compound, space group, case, theory, remark, result
Sr3Al2As4, C2/c, "Al vacancy, in the growth that favours it most", r2SCAN+rVV10 with HSE06 band edges, further charges may be stable, formation energy (EF = Eg/2) 1.50 eV
Mn5Pd6Ge, C2/m, -, r²SCAN, -, volume 14.8 Å³/atom